SG4 predicts that rhombohedral ruthenium nickel silicide RuNi₂Si₄ in R3̄m, No. 166 has a cell volume V (hexagonal axes, Z = 3) of 277.0 Å³.